Computed values

When Ir₂NbYSb₂ in Pmn2₁ is calculated with r2SCAN, the bandgap (r2SCAN, SOC not included) is 0.79 eV.
When NH₄Au(SCN)₂ in C2/c is calculated with r2SCAN, the bandgap (r2SCAN, SOC not included) is 2.77 eV.
When ZrIn₂I₄Cl₂ in C2/m is calculated with r2SCAN, the bandgap (r2SCAN, SOC not included) is 1.78 eV.